Calculations on orthorhombic S4SnSr2 (space group Ama2) with G0W0 with the Bethe-Salpeter equation (from r2SCAN) yield a calculated optical gap by G0W0 and the Bethe-Salpeter equation of 3.80 eV, an energy of the lowest direct exciton by G0W0 and the Bethe-Salpeter equation of 3.80 eV and a binding energy of the lowest singlet exciton on G0W0's levels of 0.407 eV.
Calculations on trigonal Fe2Pt (space group P-3m1) with PET-OMat-S (machine-learned potential) yield a volume of 13.5 Å³/atom.
With r2SCAN shifted to the HSE06 gap, we obtain for RbNa2VO4 (space group I-42m) a refractive index at long wavelengths of 1.73, an electronic permittivity of 3.00, a refractive index at 589 nm of 1.77, a birefringence at long wavelengths of 0.000, a birefringence at 589 nm of 0.000 and a Abbe number of 32.
Calculations on tetragonal Si2SnZr5 (space group I4/mcm) with r2SCAN yield a reflectance (450 nm) of 44 %, a reflectance (550 nm) of 47 %, a reflectance (633 nm) of 48 % and a reflectance (650 nm) of 48 %.
With PBEsol, we obtain for tetragonal Ga4Mg4NP3 (space group I4mm) a density of states within about 0.4 eV of the Fermi level of 0.254 states/eV per atom and a highest zone-centre vibration of the computed cell of 671.3 cm⁻¹.
Calculations on BiSb5Te9 (space group P3m1) with BEEF-vdW yield a volume of 35.3 Å³/atom.
Calculations on a selenium vacancy in orthorhombic CdMg2S2Se (space group Cmc21) (under the most favorable growth conditions for the defect) with r2SCAN+rVV10 with HSE06 band edges yield a formation energy with Fermi level at valence band top (charge +2) of -1.33 eV, a formation energy with Fermi level at valence band top (charge +1) of 0.63 eV, a formation energy with Fermi level at valence band top (charge 0) of 1.93 eV, a formation energy with Fermi level at valence band top (charge -1) of 5.48 eV and a formation energy with Fermi level at valence band top (charge -2) of 9.21 eV.
As measured, LaAlO3 (R-3c) has a band gap of 5.6 eV (perovskite). Calculations on rhombohedral lanthanum aluminate with HSE06+D3 yield a calculated band gap of 5.43 eV.
Calculations on Rh2P on β-Ga2O3(001) with r2SCAN with HSE06 band edges (remark: this method failed its lab check) yield an electron barrier of 0.70 eV and a hole barrier of 3.49 eV.
With r2SCAN + spin-orbit coupling, we obtain for δ-Sb2Te (remark: The undoped crystal's own electrons and holes change the coefficient by 10 μV/K or more up to 10¹⁹ per cm³ at 300 K, up to 10²⁰ at 600 K and up to 10²⁰ at 900 K, and the second set's often at heavier doping and lower temperature too. Those values, of which some even have their sign reversed, hang on the gap, and on giving electrons and holes the same relaxation time. r2SCAN usually makes a gap too narrow) a undoped carriers of each sign (300 K) of 5.3e+18 per cm³, a undoped carriers of each sign (600 K) of 3.1e+19 per cm³ and a undoped carriers of each sign (900 K) of 8.4e+19 per cm³.
Calculations on orthorhombic La2NTe (space group Cccm) with r2SCAN+rVV10 yield an elastic constant (C44) of 19.5 GPa, an elastic constant (C55) of 35.2 GPa and an elastic constant (C66) of 27.4 GPa.
With PBEsol, we obtain for hexagonal Bi2O6Sr (10-11) (space group P63/mcm) (6.6 Å thick film) a surface electron affinity of 5.77 eV.
Calculations on orthorhombic Hf2N2Te (space group Immm) with r2SCAN yield an elastic constant (C11) of 240 GPa, an elastic constant (C12) of 90.2 GPa, an elastic constant (C13) of 69.8 GPa, an elastic constant (C22) of 243 GPa, an elastic constant (C23) of 69.7 GPa and an elastic constant (C33) of 184 GPa.
With HSE06, we obtain for cubic AlF6La (space group Fm-3m) a calculated smallest direct gap of 9.274 eV.
Calculations on a sheet of Mn2Ga2Se5 (two layers, parallel, Se over a deeper Se) with r2SCAN yield a magnetic moment of 1.11 μB/atom.
Calculations on a nitrogen vacancy in orthorhombic zinc germanium nitride (Wyckoff position 4a at (0.1, 0.14, 0.39), chemical potentials set by the host's decomposition phases) with r2SCAN with HSE06 band edges (remark: further charges may be stable) yield a formation energy with Fermi level at valence band top (charge +3) of -0.55 eV, a formation energy with Fermi level at valence band top (charge +1) of -0.15 eV, a formation energy with Fermi level at valence band top (charge 0) of 2.48 eV, a formation energy with Fermi level at valence band top (charge -1) of 5.55 eV and a formation energy with Fermi level at valence band top (charge -2) of 9.73 eV.
Calculations on orthorhombic Au2CaZn5 (space group Immm) with r2SCAN yield a calculated band gap of 0.00 eV.
Calculations on Ca2NiPd3Sn4 (space group P-4m2) with r2SCAN yield a field gradient Vzz (Ca) of 0.61 ×10²¹ V/m², a field gradient's asymmetry (Ca) of 0.13, a quadrupole coupling size (Ca) of 0.601 MHz, a highest NQR line (Ca) of 0.129 MHz, a field gradient Vzz (Ni) of -0.22 ×10²¹ V/m² and a field gradient's asymmetry (Ni) of 0.00.
Calculations on SnGe9Si2 (space group P3m1) with PBEsol (remark: metallic, and in good metals electrons carry most of the heat; the lattice part leaves out scattering by electrons, so may be too high) yield a lowest optical phonon at the zone centre (negative if imaginary) of 34.47 cm⁻¹, a mean lattice thermal conductivity at 300 K of 21.41 W/(m K), a lattice thermal conductivity across the c axis at 300 K of 26.31 W/(m K) and a mean lattice thermal conductivity at 300 K with a single isotope of each element of 23.66 W/(m K).
Calculations on tetragonal Ga4MnRh3 (space group P4/mmm) with r2SCAN (remark: metallic, and in good metals electrons carry most of the heat) yield a bulk over shear modulus of 2.42, a longitudinal sound speed of 5.08 km/s, a transverse sound speed of 2.62 km/s, a mean sound speed of 2.93 km/s, a Debye temperature of 365 K and a minimum lattice thermal conductivity of 1.0 W/(m K).
Calculations on hexagonal Ag5F12Mg3 (space group P-62m) with r2SCAN yield a rms displacement at 298 K (Ag, c) of 0.150 Å, a rms displacement at 298 K (Ag, perpendicular to c) of 0.148 Å, a rms displacement at 298 K (Mg, c) of 0.088 Å, a rms displacement at 298 K (Mg, perpendicular to c) of 0.108 Å, a rms displacement at 298 K (F, c) of 0.115 Å and a rms displacement at 298 K (F, perpendicular to c) of 0.126 Å.
With r2SCAN+U, we obtain for triclinic CuGe4O12Y2 (space group P-1) a mean spins with what they induce (Cu) of 1 μB.
Calculations on cubic Pd3Te4V (space group P-43m) with r2SCAN+rVV10 yield a permittivity at 633 nm (ε1) of 0.86 and a permittivity at 633 nm (ε2) of 8.1.
With r2SCAN, we obtain for rhombohedral Al4Ni2PdRu (space group R-3m) a mean Bader basin volume (Ni) of 15.9 Å³, a mean Bader basin volume (Ru) of 24.9 Å³, a mean Bader basin volume (Pd) of 22.6 Å³ and a mean Bader basin volume (Al) of 5.8 Å³.
With HSE06 (on a learned potential's structures, which DFT didn't relax again where its forces were small, with any size correction from that potential's own relaxations, and in HSE06's lattice), we obtain for ScBO3 (space group C2/c) (ion: Cu, by: interstitial, directions: 1) a migration barrier for interstitial Cu along the easiest path, by HSE06 of 1.67 eV.
With HSE06, we obtain for rhombohedral silver orthoborate (space group R32) a calculated band gap of 0.00 eV.
Calculations on tetragonal AgCu2Zn3 (space group P4/mmm) with r2SCAN (remark: doubtful) yield a Drude plasma energy (along c) of 8.917 eV.
Calculations on orthorhombic Cu2NbS4Tl (space group Ama2) with r2SCAN yield a field gradient Vzz (Tl) of -4.19 ×10²¹ V/m², a field gradient's asymmetry (Tl) of 0.24, a field gradient Vzz (Nb) of -4.43 ×10²¹ V/m², a field gradient's asymmetry (Nb) of 0.18, a quadrupole coupling size (Nb) of 34.2 MHz and a highest NQR line (Nb) of 5.69 MHz.
Calculations on tetragonal Al4Pd5Pt4 (space group I4/m) with r2SCAN yield a shear modulus of 54.5 GPa, a Young's modulus of 149 GPa, a Poisson ratio of 0.37, a density of 12.5 g/cm³, a hydrostatic bulk modulus of 193 GPa and a universal anisotropy index of 0.17.
Calculations on NiAs-type iron monoantimonide with r2SCAN yield a states at the Fermi level per eV per atom of its element (Fe 3d) of 0.71, a states at the Fermi level per eV per atom of its element (Sb 5s) of 0.031 and a states at the Fermi level per eV per atom of its element (Sb 5p) of 0.19.
Calculations on carbon on the phosphorus site in orthorhombic AlK2LiP2 (space group Ibam) with DD-RSH-CAM yield a transition level above valence band (+1/0) of 0.49 eV, a transition level below conduction band (+1/0) of 2.63 eV, a transition level above valence band (0/-1) of 1.40 eV and a transition level below conduction band (0/-1) of 1.72 eV.
Calculations on orthorhombic CNY4 (space group Imma) with r2SCAN yield a shear modulus of 46 GPa and a Young's modulus of 116 GPa.